First-principles data

r²SCAN+rVV10 predicts that non-crystalline silicon boron zirconium oxide (Si0.53B0.36Zr0.11O1.82) (remark: a learned potential made the glass; the cells have voids) has an average Z*(B) of 2.26 e, an average Z*(O) of -1.67 e, an average Z*(Si) of 3.33 e and an average Z*(Zr) of 4.30 e. r²SCAN+rVV10 predicts that non-crystalline Te-Ge-Si-Se (29 at.% Ge, 24 at.% Si and 16 at.% Se, balance Te) (remark: a learned potential made the glass) has an average Z*(Ge) of 1.40 e, an average Z*(Se) of -1.82 e, an average Z*(Si) of 1.26 e and an average Z*(Te) of -1.36 e. r²SCAN+rVV10 predicts that amorphous Si60Al40 oxynitride with 32% N (remark: a learned potential made the glass) has an average Z*(Al) of 2.79 e, an average Z*(N) of -2.15 e, an average Z*(O) of -1.84 e and an average Z*(Si) of 3.16 e. r²SCAN+rVV10 predicts that non-crystalline ZTO (Sn:Zn = 58:42) (remark: a learned potential made the glass) has an average Z*(O) of -2.07 e, an average Z*(Sn) of 4.05 e and an average Z*(Zn) of 2.22 e. r²SCAN+rVV10 gives a-(PbO)0.526(BaO)0.421(Bi2O3)0.053 (remark: a learned potential made the glass) an average Z*(Ba) of 2.73 e, an average Z*(Bi) of 3.09 e, an average Z*(O) of -2.45 e and an average Z*(Pb) of 2.32 e. r²SCAN+rVV10 predicts that amorphous Sb36Te39Se25 (remark: a learned potential made the glass) has an average Z*(Sb) of 3.59 e, an average Z*(Se) of -2.69 e and an average Z*(Te) of -1.68 e. r²SCAN+rVV10 gives amorphous Si70B15Y15 oxide (remark: a learned potential made the glass) an average Z*(B) of 2.19 e, an average Z*(O) of -1.69 e, an average Z*(Si) of 3.26 e and an average Z*(Y) of 3.50 e. r²SCAN+rVV10 gives non-crystalline Si27.4Ba16.1O27.7N28.8 (remark: a learned potential made the glass) an average Z*(Ba) of 2.68 e, an average Z*(N) of -2.36 e, an average Z*(O) of -2.04 e and an average Z*(Si) of 2.96 e. r²SCAN+rVV10 predicts that non-crystalline Se-As (16 at.% As, balance Se) (remark: a learned potential made the glass) has an average Z*(As) of 1.60 e and an average Z*(Se) of -0.30 e. r²SCAN+rVV10 gives non-crystalline Si-Zn-O (cation ratio Si:Zn = 77:23) (remark: a learned potential made the glass; the cells have voids) an average Z*(O) of -1.64 e, an average Z*(Si) of 3.20 e and an average Z*(Zn) of 1.91 e. r²SCAN+rVV10 gives amorphous Al75Si25 oxide (remark: a learned potential made the glass) an average Z*(Al) of 2.79 e, an average Z*(O) of -1.78 e and an average Z*(Si) of 3.19 e. r²SCAN+rVV10 predicts that non-crystalline Hf23.2Si7.4Al4.6O58.3N6.5 (remark: a learned potential made the glass) has an average Z*(Al) of 3.03 e, an average Z*(Hf) of 4.80 e, an average Z*(N) of -2.81 e, an average Z*(O) of -2.28 e and an average Z*(Si) of 3.49 e.